DFT results

- PdPtSb4 (P21/c): r2SCAN calculated band gap with spin-orbit coupling 0.00 eV
- PdC₁₀N₂H₁₀Cl₂ (P1̄): r2SCAN+rVV10 energy above hull 235 meV/atom, cohesive energy 4.81 eV/atom, density 2.05 g/cm³